At the HSE06 level, trigonal KO₈Sb₃ (space group No. 164) shows a net magnetic moment of 0.00 μB/atom.
At the r²SCAN+rVV10 level, monoclinic La₂Si₂O₇(011) deposited on cubic LiBr(100) shows a work of separation of 0.655 J/m², a shortest distance across of 1.82 Å and an interface dipole of -2.85 eV.
At the r²SCAN level, MgNiFeRuO6 (space group R3) shows a gain of the lowest order found, collinear or not, over the try's own of 2.6 meV per magnetic atom, a gain of a non-collinear order with the crystal held of 1.7 meV per magnetic atom, an angle between the nearest spins that lie on no one line of 79 °, a gain of a non-collinear order over the lowest collinear one of 2.6 meV per magnetic atom, a gain of a non-coplanar order over the lowest flat or collinear one of 0.6 meV per magnetic atom and a lead of the lowest order, collinear or not, over parallel spins of 149 meV per magnetic atom.
At the r²SCAN+rVV10 shifted to the HSE06 gap level, Ca2SiSe4 (space group Ama2) shows a refractive index at long wavelengths of 2.37, an electronic permittivity of 5.64, a refractive index at 589 nm of 2.50, a birefringence at long wavelengths of 0.049, a birefringence at 589 nm of 0.054 and a Abbe number of 15.